1. Co$_2$NiAl$_5$ (R$\bar{3}$m, #166): DFT (PBEsol) volume of the unit cell (hexagonal axes) 325.1 Å³, number of atoms in the cell 24
2. AuPI$_3$ (P$\bar{1}$, #2): r²SCAN+rVV10 volume of the unit cell 334.3 Å³, number of atoms in the cell 10, volume per atom 33.43 Å³
3. MgMn$_2$P$_2$ (P$\bar{3}$m1, #164): DFT (PBEsol) volume of the unit cell 72.14 Å³, number of formula units Z 1, volume per atom 14.43 Å³
4. Y$_2$ZnSi$_2$ (Immm, #71): r²SCAN+D3(BJ)-ATM volume of the unit cell (10 atoms) 199.9 Å³
5. SrCdOS (P6$_3$mc, #186): r2SCAN meta-GGA volume of the unit cell (Z = 2) 172.8 Å³
6. AlN (F-43m): optB86b-vdW volume of the unit cell (Z = 4) 84.64 Å³
7. LiScSSe (P3m1, #156): DFT (PBEsol) volume of the unit cell 81.80 Å³, number of formula units Z 1
8. Sr2PbTiO6 (P4/mmm): MACE-MPA-0 (machine-learned potential) volume of the unit cell 139.3 Å³, number of atoms in the cell 10
9. LiLa$_4$AgO$_8$ (Cmmm, #65): r2SCAN meta-GGA volume of the unit cell 412.2 Å³, number of formula units Z 2
10. fluorite-type PtGa2 (Fm-3m): PET-MAD-S 1.6 (machine-learned potential) volume of the unit cell (Z = 4) 210.5 Å³, volume per atom 17.54 Å³
11. NaPbSi (P63/mmc): PET-MAD-S 1.6 (machine-learned potential) volume of the unit cell (6 atoms) 142.9 Å³
12. InGa$_3$P$_3$Sb (R3m, #160): PET-OMAD-S (machine-learned potential) volume of the unit cell (hexagonal axes) 561.5 Å³, number of formula units Z 3
13. hcp Hf (P63/mmc): DFT (PBEsol) volume of the unit cell (2 atoms) 43.24 Å³
14. CuPt-ordered In2AsSb (R3m): r2SCAN meta-GGA volume of the unit cell (hexagonal axes) 382.1 Å³, number of atoms in the cell 12, volume per atom 31.85 Å³
15. AlW$_3$ (Fm$\bar{3}$m, #225): PW91 volume of the unit cell 253.5 Å³, number of atoms in the cell 16, volume per atom 15.84 Å³
16. CaAl$_2$HfO$_6$ (Pbcn, #60): r2SCAN meta-GGA volume of the unit cell (Z = 4) 497.2 Å³
17. NaCrO$_2$ (C2/m, #12): DFT (PBE) volume of the unit cell (8 atoms) 83.30 Å³
18. Ni$_3$TeO$_6$ (R3, #146): PET-OMat-S (machine-learned potential) (remark: not the ground state) volume of the unit cell (hexagonal axes, Z = 3) 322.3 Å³
19. Pt$_6$InGa (P4/mmm, #123): r2SCAN meta-GGA volume of the unit cell 124.5 Å³, number of formula units Z 1, volume per atom 15.56 Å³
20. TiVC2 (P4/mmm): PET-OMAD-S (machine-learned potential) volume of the unit cell (Z = 1) 37.06 Å³
21. Ta$_2$Te$_2$SeS (P3m1, #156): rev-vdW-DF2 volume of the unit cell 144.6 Å³, number of formula units Z 1
22. Sm3NbO7 (C2221): r2SCAN meta-GGA volume of the unit cell 622.2 Å³, number of atoms in the cell 44
23. ZrIrPb (P$\bar{6}$2m, #189): r2SCAN meta-GGA volume of the unit cell (9 atoms) 180.8 Å³
24. Sn$_4$S$_4$Se$_3$Te (P3m1, #156): rev-vdW-DF2 volume of the unit cell 304.2 Å³, number of formula units Z 1